Crystal, Space group, System, experiment, Method, Result
CaMgAl, Amm2, -, -, r2SCAN, nearest neighbours (Al–Al) 2.84 Å; nearest neighbours (Mg–Al) 2.89 Å; nearest neighbours (Ca–Al) 3.35 Å; nearest neighbours (Ca–Ca) 3.37 Å
Ga₅AlP₄Sb₂, Pmm2, "point defect N_P (next to 4 Ga), 1 of 8 replaced", -, HSE06, calculated widest gap near the Fermi level 0.319 eV; calculated gap between filled and empty levels 0.319 eV
CsEuS₂, R3̄m, -, -, r2SCAN+rVV10, elastic constant (C11) 69.5 GPa; elastic constant (C12) 20.3 GPa; elastic constant (C13) 26.2 GPa; elastic constant (C33) 74.8 GPa; elastic constant (C44) 22.4 GPa; elastic constant (C14) 9.2 GPa
BaAsF₅, Pbcm, -, -, r2SCAN, rms displacement along one axis at 298 K (Ba) 0.105 Å; rms displacement along one axis at 298 K (As) 0.119 Å; rms displacement along one axis at 298 K (F) 0.163 Å
La₂PtGe, P2₁/m, -, -, r2SCAN, field gradient Vzz (Ge) 4.68 ×10²¹ V/m²; field gradient's asymmetry (Ge) 0.93; quadrupole coupling size (Ge) 22.2 MHz; highest NQR line (Ge) 3.43 MHz
Ca₃LaZn₄, P4/mmm, -, -, r2SCAN, nearest neighbours (Ca–Zn) 3.17 Å; nearest neighbours (La–Zn) 3.24 Å
CaAcPTe, R3m, -, -, r2SCAN+rVV10, calculated least direct gap 1.75 eV; calculated band gap with spin-orbit coupling 1.10 eV
Pna2₁ BiInO₃(100) on top of P3̄m1 CaMg₂N₂(101̄1), -, -, -, r2SCAN+rVV10 with HSE06 band edges, valence offset (film less substrate) -1.11 eV; conduction offset (film less substrate) -0.581 eV
Ta2S3, P21/m, "(20-1) surface, ending in half a plane of Ta over half a plane of S, S and 2 S and, on the other side, ending in S over half a plane of S, half a plane of Ta and 2 Ta", -, r2SCAN, mean surface energy 0.63 J/m²; mean tensile surface stress averaged over directions 0.2 N/m
InBiS, C2/m, -, -, LDA, hole mass (harmonic mean over directions) 0.161 m_e
La₂Pd₄SnSb₃, P4̄m2, -, -, r2SCAN, density 8.64 g/cm³
Li₄PTe, P1̄, -, -, r2SCAN, calculated least direct gap 2.07 eV; calculated band gap with spin-orbit coupling 1.89 eV
Zr₃IrCoNiAl₃, P6̄2m, -, -, r2SCAN, volume 16.2 Å³/atom
La₂Ir₃CuGe₄, P4̄m2, -, -, r2SCAN, colour CIELAB (L*) 74; colour CIELAB (a*) 3; colour CIELAB (b*) 9; colour CIELAB (C*) 10
Ti4Mn3Cu, Pmmm, -, -, r2SCAN, net magnetic moment 0.39 μB/atom
MgCd₂Te₃, Cc, "point defect Te_Cd, position 4a, x/a = 0.0, y/b = 0.42, z/c = 0.0", -, r2SCAN+rVV10 with HSE06 band edges, zero phonon line (hole capture at charge -1) 1.46 eV; relaxation energy (hole capture at charge -1) 0.65 eV; emission peak if radiative (hole capture at charge -1) 0.81 eV; emission width at 300 K (hole capture at charge -1) 0.43 eV
rock-salt LuS, Fm-3m, -, -, r2SCAN, "electrons per atom (filled shells, Lu 5d) 2.4; electrons per atom (filled shells, Lu 4f) 14; band centre from the Fermi level (filled shells, Lu 4f) -6.25 eV; electrons per atom (filled shells, S 3p) 4.6; band centre from the Fermi level (filled shells, S 3p) -6.13 eV"
Rb₂MnS₂, Ibam, -, -, r2SCAN+rVV10, electron density of states mass 0.41 m_e; effective density of conduction states at 300 K 6.5e+18 per cm³; distance to the next conduction band of its spin 0.43 eV; hole mass 7.3 m_e; hole density of states mass 9.9 m_e; effective density of valence states at 300 K 7.8e+20 per cm³
Ti2GeSi, Amm2, "neutral Ti vacancy, site 2b at 0.5 0 0.29, Ti-rich", -, r2SCAN, unrelaxed formation energy 2.70 eV; change of net moment 0.0 μB
Pd₄Au₃, Immm, -, -, "Meep, on r2SCAN", wire-grid extinction ratio at 365 nm 23.1 dB; wire-grid transmittance at 365 nm 66 %
ZnCoGeO₄, P4₁22, -, -, r2SCAN+U, volume 10.4 Å³/atom
TiTaAlC, P6̄m2, -, -, r2SCAN, states at the Fermi level 0.33 per eV per atom
cubic Zr₃N₄, -, -, density 7.15 g/cm³ (cubic (c-Zr3N4)), r2SCAN, density 7.04 g/cm³; energy above competing phases 61 meV/atom; cohesive energy 6.91 eV/atom
MgCdGe₂As₄, I4̄, point defect In_Cd, -, DD-RSH-CAM, transition level above valence band (+1/0) 1.24 eV; transition level below conduction band (+1/0) 0.00 eV
CrIr, Pnma, -, -, r2SCAN, "sizes of spin moments (with spin-orbit coupling, Cr) 2.44 μB"
ZrNi4Zn, F-43m, -, -, "Meep, on r2SCAN", wire-grid extinction ratio at 248 nm 28.6 dB; wire-grid transmittance at 248 nm 49 %
VMnAs, P4/nmm, -, -, r2SCAN, net magnetic moment 0.00 μB/atom
Mg3V2O8, Cmce, -, -, r2SCAN, mean linear thermal expansion at 300 K 8.2 ppm/K; mean linear thermal expansion from 300 to 1000 K 10.0 ppm/K; fully quasi harmonic thermal expansion at 300 K 8.5 ppm/K; mean Gruneisen parameter at 300 K 1.08; thermal pressure at 300 K 2.9 MPa/K; zero point swelling 0.93 % of volume
Sr₈PtIn₂, C2/m, -, -, r2SCAN, elastic constant (C11) 31.7 GPa; elastic constant (C12) 14.7 GPa; elastic constant (C13) 14.7 GPa; elastic constant (C22) 38.9 GPa; elastic constant (C23) 14.8 GPa; elastic constant (C33) 36.2 GPa
CdZn₂Te₃, Cc, -, -, perturbation theory (r2SCAN), "electronic permittivity, as AMSET was given it 7.8"
CrPaOsO₆, P3̄1c, -, -, r2SCAN+U, energy above hull 212 meV/atom; density 9.08 g/cm³; formation energy with spin-orbit coupling -2.398 eV/atom
Cu₂SeS, I4̄2d, -, -, r2SCAN, field gradient Vzz (S) -0.24 ×10²¹ V/m²; field gradient's asymmetry (S) 0.00; quadrupole coupling size (S) 0.410 MHz; highest NQR line (S) 0.205 MHz